Simulation summary

| Formula | Space group | Theory | Result |
|---|---|---|---|
| HfGeSi2O8 | Pm, #6 | PET-OMAD-S+D3(BJ) (machine-learned potential) | cell volume (Z = 1) 110.6 Å³; volume per atom 9.220 Å³ |
| LiTlCl2 | Cmcm, #63 | SevenNet-l3i5 (machine-learned potential) | cell volume (16 atoms) 429.4 Å³ |
| Sc3Pd2Zn3Si | P-62m, #189 | PET-OMAD-S (machine-learned potential) | cell volume 149.5 Å³; number of atoms in the cell 9; volume per atom 16.61 Å³ |
| CaMn2NbO6 | P1, #1 | CHGNet 0.3.0 (machine-learned potential) | cell volume (10 atoms) 124.6 Å³; volume per atom 12.46 Å³ |
| Ti2Nb3MoN6 | Cm | PET-OMat-S (machine-learned potential) | cell volume 250.4 Å³; number of atoms in the cell 24; volume per atom 10.44 Å³ |
| RuPtNi3Al3 | Amm2, #38 | DFT-HSE06 | cell volume (Z = 2) 198.9 Å³ |
| NaLaSe2 | R-3m, #166 | MS2 | cell volume (hexagonal axes) 338.3 Å³; number of formula units Z 3 |
| BaMg3O4 | Cmmm, #65 | DFT-r2SCAN | cell volume (Z = 2) 197.3 Å³ |
| AuRhO2 | P63/mmc | MACE-MPA-0 (machine-learned potential) | cell volume (Z = 2) 104.8 Å³ |
| La3GdPt4Bi4 | P-43m, #215 | DFT-r2SCAN | cell volume 327.5 Å³; number of formula units Z 1 |
| Lu5Sn3 | P63/mcm | revPBE | cell volume 434.2 Å³; number of formula units Z 2 |
| Mg2RhNiSb2 | Ibam, #72 | DFT-r2SCAN | cell volume 453.7 Å³; number of formula units Z 4 |
| AlV2O4 | I41/amd, #141 | r2SCAN+U | cell volume 282.5 Å³; number of atoms in the cell 28 |
| Ta14NbMo | Cmmm, #65 | DFT-r2SCAN | cell volume (Z = 2) 571.8 Å³; volume per atom 17.87 Å³ |
| Ba2BiNbO6 | R-3, #148 | DFT-r2SCAN | cell volume (hexagonal axes) 473.4 Å³; number of atoms in the cell 30; volume per atom 15.78 Å³ |
| AgLiSn2Br6 | R3, #146 | DFT-PBEsol | cell volume (hexagonal axes, Z = 3) 880.7 Å³ |
| rock-salt LiCl | Fm-3m | DFT (LDA) | cell volume 123.9 Å³; number of formula units Z 4 |
| AlSeH | P1, #1 | optB88-vdW | cell volume 130.4 Å³; number of formula units Z 2 |
| teepleite (Na2H4BO4Cl) | - | SevenNet-l3i5 (machine-learned potential) | cell volume 261.0 Å³; number of formula units Z 2 |
| LiAc2RuO6 | P21/c | DFT-r2SCAN | cell volume (Z = 2) 252.8 Å³ |
| hexagonal La2O3 | P-3m1 | revPBE+D3 | cell volume 82.29 Å³; number of atoms in the cell 5 |
| CdMgS2 | P-6m2, #187 | rVV10 | cell volume 215.6 Å³; number of formula units Z 2 |
| 2H-indium monoarsenide | - | DFT-PBEsol | cell volume (Z = 2) 112.8 Å³ |
| Fe5NiC2 | C2, #5 | PET-OMat-S (machine-learned potential) | cell volume (16 atoms) 159.6 Å³ |